Crystal	Space group	Functional	Result	observed
LuMnGa	Amm2, orthorhombic	DFT-r2SCAN	mass per unit volume 8.57 g/cm³; crystal binding energy relative to isolated atoms 3.95 eV per atom; density of states at the Fermi level 0.37 per eV per atom	-
LiCr2O4	C2/c, monoclinic	r²SCAN+U	mass per unit volume 4.21 g/cm³; signed distance to the hull of all other phases (positive above) 30 meV atom⁻¹	-
Tb2SnS5	Pbam, orthorhombic	DFT-r2SCAN	mass per unit volume 5.91 g/cm³; signed distance to the hull of all other phases (positive above) 8 meV atom⁻¹	density 6.002 g/cm³ (orthorhombic, from X-ray cell)
MgZnO2	P4/mmm, tetragonal	DFT-r2SCAN	mass per unit volume 5.30 g/cm³; signed distance to the hull of all other phases (positive above) 47 meV atom⁻¹; crystal binding energy relative to isolated atoms 4.47 eV per atom	-